Within r2SCAN, Pt3Cu4Au2 (C2/m) is found to have a CIE L* of 83, an a* value of 0.00, a yellowness (b*) of 6 and a chroma C* of 6.

Hf<sub>6</sub>CoPt<sub>2</sub> (Amm2, #38) was studied in r2SCAN, where its CIE L* equals 77, its a* value equals 1, its yellowness (b*) equals 2 and its chroma C* equals 2.

Ca2IrZn3Ge4 (P-4m2) was studied in r2SCAN, where its CIE L* equals 77, its a* value equals 6, its yellowness (b*) equals -1 and its chroma C* equals 6.

Within r2SCAN, Sr<sub>2</sub>ZnGa (P4/mmm, #123) is found to have a CIE L* of 83, an a* value of 0.00, a yellowness (b*) of -3 and a chroma C* of 3.

La<sub>2</sub>Ag<sub>2</sub>Si<sub>3</sub> (Cmcm, #63) was studied in r2SCAN, where its CIE L* equals 76, its a* value equals 1, its yellowness (b*) equals -1 and its chroma C* equals 1.

Rh<sub>2</sub>CuGe (P4/mmm, #123) was studied in r2SCAN, where its CIE L* equals 77, its a* value equals 1, its yellowness (b*) equals 0.00 and its chroma C* equals 1.

Within r2SCAN, Ti<sub>2</sub>Ir<sub>3</sub>Zn (P4/mmm, #123) is found to have a CIE L* of 77, an a* value of -1, a yellowness (b*) of 0.00 and a chroma C* of 1.

Within r2SCAN, Pd<sub>6</sub>AuIn (C2/m, #12) is found to have a CIE L* of 82, an a* value of 2, a yellowness (b*) of 5 and a chroma C* of 5.

Within r2SCAN, Y<sub>4</sub>GaSe<sub>3</sub> (Pm-3m, #221) is found to have a CIE L* of 64, an a* value of 7, a yellowness (b*) of -1 and a chroma C* of 7.

Mg<sub>6</sub>GaSn<sub>5</sub> (P2/m, #10) was studied in r2SCAN, where its CIE L* equals 88, its a* value equals -1, its yellowness (b*) equals 0.00 and its chroma C* equals 2.

LaNi3PtB (P6/mmm) was studied in r2SCAN, where its CIE L* equals 80, its a* value equals 0.00, its yellowness (b*) equals 2 and its chroma C* equals 2.

ZrTaSn (P4/nmm, #129) was studied in r2SCAN, where its CIE L* equals 77, its a* value equals -3, its yellowness (b*) equals 3 and its chroma C* equals 4.

Within r2SCAN, PtIn6Ge2 (P-62m) is found to have a CIE L* of 89, an a* value of -1, a yellowness (b*) of 0.00 and a chroma C* of 1.

Co<sub>2</sub>IrGa<sub>3</sub> (P4/mmm, #123) was studied in r2SCAN, where its CIE L* equals 74, its a* value equals 0.00, its yellowness (b*) equals 4 and its chroma C* equals 4.

Fe<sub>3</sub>GaAs (P-6m2, #187) was studied in r2SCAN, where its CIE L* equals 78, its a* value equals -1, its yellowness (b*) equals 4 and its chroma C* equals 4.

Within r2SCAN, MgZr<sub>2</sub>Zn<sub>3</sub> (P4/mmm, #123) is found to have a CIE L* of 76, an a* value of 1, a yellowness (b*) of -1 and a chroma C* of 2.

La2PtIn8 (P4/mmm) was studied in r2SCAN, where its CIE L* equals 86, its a* value equals -3, its yellowness (b*) equals 5 and its chroma C* equals 6.

Within r2SCAN, Lu<sub>3</sub>GaSe<sub>2</sub> (Immm, #71) is found to have a CIE L* of 67, an a* value of 3, a yellowness (b*) of 3 and a chroma C* of 4.

PdCuAu<sub>14</sub> (P4/mmm, #123) was studied in r2SCAN, where its CIE L* equals 81, its a* value equals 5, its yellowness (b*) equals 9 and its chroma C* equals 11.

CaMgAg (P-62m, #189) was studied in r2SCAN, where its CIE L* equals 90, its a* value equals 3, its yellowness (b*) equals 4 and its chroma C* equals 5.

Within r2SCAN, Ba2AuIn (P21/m) is found to have a CIE L* of 74, an a* value of -2, a yellowness (b*) of 12 and a chroma C* of 12.

Ca2CuSn3 (Pmm2) was studied in r2SCAN, where its CIE L* equals 76, its a* value equals -5, its yellowness (b*) equals 2 and its chroma C* equals 6.

Within r2SCAN, LaMoPO (P4/nmm, #129) is found to have a CIE L* of 73, an a* value of -2, a yellowness (b*) of 4 and a chroma C* of 4.

HfPdSb (Pnma) was studied in r2SCAN, where its CIE L* equals 74, its a* value equals 1, its yellowness (b*) equals 2 and its chroma C* equals 2.

Within r2SCAN, La<sub>2</sub>Au<sub>4</sub>AlGe<sub>3</sub> (P-4m2, #115) is found to have a CIE L* of 78, an a* value of -2, a yellowness (b*) of 2 and a chroma C* of 3.

La<sub>3</sub>Ag<sub>3</sub>Zn<sub>8</sub> (Immm, #71) was studied in r2SCAN, where its CIE L* equals 84, its a* value equals 0.00, its yellowness (b*) equals 2 and its chroma C* equals 2.

Within r2SCAN, Y<sub>3</sub>Sn<sub>4</sub> (Cmcm, #63) is found to have a CIE L* of 76, an a* value of 1, a yellowness (b*) of -2 and a chroma C* of 2.

LaMgInSn (Pmmm, #47) was studied in r2SCAN, where its CIE L* equals 85, its a* value equals -1, its yellowness (b*) equals 5 and its chroma C* equals 5.

Within r2SCAN, Sc<sub>3</sub>Cu<sub>2</sub>Zn<sub>3</sub> (P-62m, #189) is found to have a CIE L* of 81, an a* value of -5, a yellowness (b*) of 6 and a chroma C* of 8.

Within r2SCAN, ScW<sub>3</sub>B<sub>4</sub> (Pmm2, #25) is found to have a CIE L* of 79, an a* value of 2, a yellowness (b*) of 5 and a chroma C* of 5.

NiCu<sub>6</sub> (R-3m, #166) was studied in r2SCAN, where its CIE L* equals 86, its a* value equals 0.00, its yellowness (b*) equals 5 and its chroma C* equals 5.

La<sub>6</sub>As<sub>5</sub>Te (C2/m, #12) was studied in r2SCAN+rVV10, where its CIE L* equals 64, its a* value equals 3, its yellowness (b*) equals 0.00 and its chroma C* equals 3.